First-principles data

Crystal; Symmetry; Theory; Modulus of elasticity in shear [GPa]; Young's modulus E [GPa]; ν; Crystallographic density Dx [g/cm3]; K [GPa]; Universal elastic anisotropy (AU)
calcium rhodium copper silicide (Ca₂Rh₂CuSi₃); Amm2, #38; DFT-r2SCAN; 65.0; 164; 0.26; 5.12; 113; 0.13